DFT results

HfTa2Mn3 in #139, I4/mmm-ordered, unlike-pair fraction 67% by DFT (PBEsol) → density 13.65 g/cm³, mean distance to the nearest neighbour 2.638 Å, lattice constant a 4.323 Å, lattice constant c 18.36 Å
Sn2BiTe in #141, Mössbauer hyperfine parameters of 119Sn by r2SCAN+rVV10 → isomer shift against CaSnO3 or SnO2 (Sn) 2.96 mm/s, quadrupole splitting (Sn) -0.97 mm/s, field gradient Vzz (Sn) 10.2 ×10²¹ V/m², field gradient's asymmetry (Sn) 0.96
BaAgCrSe3 in #11 by r2SCAN meta-GGA → bulk modulus 51 GPa
MgS(100) [Fm-3m] on GaAs(100) [F-43m] by r2SCAN+rVV10 → work of separation 0.417 J/m², shortest distance across 2.46 Å, interface dipole -1.04 eV
Fe2Pt in Fd-3m, spins parallel by r2SCAN meta-GGA (remark: doubtful) → spin polarisation near the Fermi level -48.90 %
Rb4Mg3H10 in #64 by r2SCAN meta-GGA (remark: without LO-TO splitting) → highest zone-center phonon frequency 1391 cm⁻¹
NiInGa2 in #63 by r2SCAN meta-GGA → width of hyperbolic range 0.00 eV, mean interband ε2 from 800 to 2500 nm 51
orthorhombic perovskite BaCeO3 in #62, (010) facet by r2SCAN meta-GGA → surface energy 0.83 J/m²
WReAlSi3 in Amm2, interstitial H by r2SCAN meta-GGA → binding energy of one added H atom -1.40 eV, volume that one added H atom takes up 3.4 Å³, change of the cell's net moment with one H atom added 0.00 μB
Cr2AlC in R3m, (01-12) surface, ending in Al over Cr by r2SCAN meta-GGA → work function 4.32 eV
amorphous HfSiO4, Ta on Hf's site, mean over sites by HSE06 hybrid DFT (remark: this method missed its lab check; a learned potential made the glass; only 3 of 6 sites gave a value) → vertical level above valence band (charge +1 to 0) 5.47 eV, vertical level below conduction band (charge +1 to 0) 0.47 eV
Li2PdO2 in #71 by HSE06 hybrid DFT → formation energy -1.45 eV per atom